Calculated properties

Calculations on TiV8Zn3Ga2C4 (P-6m2, hexagonal) with r2SCAN meta-GGA (remark: the magnetic order is undecided) yield a max. atomic moment of 0.23 Bohr magnetons, a μ0M of 0.00 T, an absolute value of the spin polarization at EF of 0.00 % and a magnetic energy difference ΔE = E_other − EFM (lowest-energy other order) of -4 meV per magnetic atom.

With r2SCAN meta-GGA, we obtain for Heusler Co2MnSb a max. atomic moment of 3.60 Bohr magnetons, a μ0M of 1.31 T, an absolute value of the spin polarization at EF of 100 % and a magnetic energy difference ΔE = E_other − EFM (lowest-energy other order) of 210 meV per magnetic atom.

With r²SCAN+rVV10, we obtain for LaNdMn2As2Te2 (P21/m, monoclinic) (remark: 4f moments left out) a max. atomic moment of 4.03 Bohr magnetons, a μ0M of 0.00 T and a magnetic energy difference ΔE = E_other − EFM (lowest-energy other order) of -367 meV per magnetic atom.

Calculations on CrVSiO5 (C2/c, monoclinic) with HSE06 hybrid DFT (remark: the magnetic order is undecided) yield a max. atomic moment of 2.43 Bohr magnetons, a μ0M of 0.00 T and a magnetic energy difference ΔE = E_other − EFM (lowest-energy other order) of -110 meV per magnetic atom.

Calculations on Gd3Nb4O3 (Pm, monoclinic) with r2SCAN meta-GGA (remark: the magnetic order is undecided) yield a max. atomic moment of 7.66 Bohr magnetons, a μ0M of 0.25 T, an absolute value of the spin polarization at EF of 4 % and a magnetic energy difference ΔE = E_other − EFM (lowest-energy other order) of -4 meV per magnetic atom.

Calculations on Ca8La2SmO9 (Cmmm, orthorhombic) with r²SCAN0 (remark: 4f moments left out) yield a max. atomic moment of 0.23 Bohr magnetons and a μ0M of 0.07 T.

Calculations on Cu2FeF6 (P-1, triclinic) with r²SCAN+U yield a max. atomic moment of 3.46 Bohr magnetons, a μ0M of 0.00 T and a magnetic energy difference ΔE = E_other − EFM (lowest-energy other order) of -22 meV per magnetic atom.

With r²SCAN+U+rVV10, we obtain for FeHfCl6 (P-31c, trigonal) (remark: the magnetic order is undecided) a max. atomic moment of 3.61 Bohr magnetons, a μ0M of 0.00 T and a magnetic energy difference ΔE = E_other − EFM (lowest-energy other order) of 0.0 meV per magnetic atom.

Calculations on Ba2NbMoO6 (R-3m, rhombohedral) with HSE06 hybrid DFT yield a max. atomic moment of 1.42 Bohr magnetons, a μ0M of 0.00 T and a magnetic energy difference ΔE = E_other − EFM (lowest-energy other order) of -265 meV per magnetic atom.

With r2SCAN meta-GGA, we obtain for VAs (Cmcm) a max. atomic moment of 1.57 Bohr magnetons, a μ0M of 0.00 T, an absolute value of the spin polarization at EF of 0.00 % and a magnetic energy difference ΔE = E_other − EFM (lowest-energy other order) of -90 meV per magnetic atom.

Calculations on Bi2Co2O5 (Pnc2, orthorhombic) with r²SCAN+U+rVV10 yield a max. atomic moment of 2.51 Bohr magnetons, a μ0M of 0.00 T and a magnetic energy difference ΔE = E_other − EFM (lowest-energy other order) of -18 meV per magnetic atom.

Calculations on NaNiPO4 (Cc, monoclinic) with r²SCAN+U yield a max. atomic moment of 1.72 Bohr magnetons, a μ0M of 0.00 T and a magnetic energy difference ΔE = E_other − EFM (lowest-energy other order) of -4.7 meV per magnetic atom.

With r²SCAN+U, we obtain for YFeGe2O7 (C2/m, monoclinic) a max. atomic moment of 4.01 Bohr magnetons, a μ0M of 0.00 T and a magnetic energy difference ΔE = E_other − EFM (lowest-energy other order) of -18 meV per magnetic atom.

With HSE06 hybrid DFT, we obtain for Gd12YCu3O24 (P-1, triclinic) (remark: the magnetic order is undecided) a max. atomic moment of 6.87 Bohr magnetons, a μ0M of 0.00 T and a magnetic energy difference ΔE = E_other − EFM (lowest-energy other order) of -2 meV per magnetic atom.

With r²SCAN+rVV10, we obtain for CoB31N32 (C2) a max. atomic moment of 2.48 Bohr magnetons.